Simulation summary

formula, symmetry, functional, remark, magnetic moment [μB per formula unit]
Co3Si, Cmcm, DFT (PBEsol), -, 2.86
Fe(CH6N3)2(SO4)2F, C2/c, r²SCAN+rVV10, -, 0.00
Pt5Ni4Co, P4/mmm, r2SCAN meta-GGA, another spin order may be lower, 7.32
FeRh2In, P4/mmm, SCAN+rVV10, other calculations of this phase find no net moment, 4.49
Cs6Te2S, I4/mmm, r²SCAN+rVV10, -, 0.00
Ti2GaAl, P4/mmm, r2SCAN meta-GGA, -, 0.00
Ba2GdInTe5, Cmc21, vdW-DF2, -, 7.00
Ti2MnPt3, P4/mmm, r2SCAN meta-GGA, -, 1.31
Y3CuCl3, Pm-3m, r²SCAN+rVV10, -, 0.00
LiRe2O6, P42/mnm, r2SCAN meta-GGA, -, 0.00
TmTlTe2, R-3m, DFT-LDA, not the ground state, 1.58
L12 Co3Pt, -, HSEsol, -, 6.26
RbCrH2F6, C2/c, r²SCAN+U+rVV10, -, 3.0
PbSi2O5, Pmn21, r2SCAN meta-GGA, -, 0.00
Nb10O23I4, Cmm2, r²SCAN+rVV10, -, 0.00
Ce4Pd3Bi8, P-4m2, r²SCAN+rVV10, -, 0.00
SiPH4I3, P1, r²SCAN+D4, -, 0.00
Sc6Cu23, Fm-3m, r2SCAN meta-GGA, -, 0.00
KCuS, P4/nmm, r2SCAN meta-GGA, -, 0.00
V2Ru2PtAu3, Fmmm, r2SCAN meta-GGA, doubtful; another spin order may be lower, 1.37
In2WO5, P21, r2SCAN meta-GGA, -, 0.00
YAl3Se6, P2/m, r²SCAN+rVV10, -, 0.00
ScCu3Ga2, P-3m1, r2SCAN meta-GGA, -, 0.00
Sr6Ca2MgTe9, P-3m1, r2SCAN meta-GGA, -, 0.00
AgNi, P3m1, DFT-LDA, -, 0.49
CuIn5S8, P-42m, r2SCAN meta-GGA, -, 0.00
LiSO3Cl, C2/m, r2SCAN meta-GGA, -, 0.00
TiNbO4, I-4m2, DFT (PBEsol), -, 0.55
CoZr4N4, Cmcm, r2SCAN meta-GGA, the magnetic order is undecided, 1.29
Co3Ge, I4/mmm, HSE06 hybrid DFT, another spin order may be lower, 4.83
Mn2CoNi3Au2N, Fmm2, DFT-LDA, another spin order may be lower, 7.88
Rb2ZnTe4, Cmcm, r²SCAN+rVV10, -, 0.00